Task: estimate the r2SCAN meta-GGA result for AgCaF$_{6}$ [C2/m].
Answer: energy above hull (E$_{hull}$) 49 meV/atom, E$_{coh}$ 3.43 eV per atom and theoretical density 4.20 g/cm^3

Q: What does r2SCAN meta-GGA give for HgCa$_{2}$Cs$_{3}$F$_{9}$ [P-3m1]?
A: The energy above hull (E$_{hull}$) is 1 meV/atom, the E$_{coh}$ is 4.20 eV per atom, the theoretical density is 5.03 g/cm^3 and the ΔH$_{f}$ (incl. SOC) is -3.223 eV per atom.

Task: estimate the r2SCAN meta-GGA result for InRhFeHf [F-43m].
Answer: energy above hull (E$_{hull}$) 122 meV/atom, E$_{coh}$ 5.14 eV per atom, theoretical density 11.46 g/cm^3 and ΔH$_{f}$ (incl. SOC) -0.425 eV per atom

Task: estimate the r²SCAN+rVV10 result for AcLa$_{3}$Rb$_{4}$Te$_{8}$ [R-3m].
Answer: energy above hull (E$_{hull}$) 2 meV/atom, E$_{coh}$ 4.24 eV per atom, theoretical density 5.07 g/cm^3 and ΔH$_{f}$ (incl. SOC) -1.741 eV per atom